First-principles data

Formula	Space group	Case	Method	Remark	Result
MgZrPdAg	F-43m	(110) surface, 4.6 Å film	TM	-	work function 4.08 eV
Pr2Co2Al	Immm	-	r2SCAN	metallic, and in good metals electrons carry most of the heat	bulk over shear modulus 3.06; longitudinal sound speed 3.85 km/s; transverse sound speed 1.84 km/s; mean sound speed 2.06 km/s; Debye temperature 223 K; minimum lattice thermal conductivity 0.55 W/(m K)